We ran r²SCAN on Mn2WAl (P4/mmm) and found that its total magnetization per formula unit is 0.00 μB.
When Hägg carbide (Fe5C2) is calculated with r²SCAN, the total spin moment is 11.32 μB per formula unit.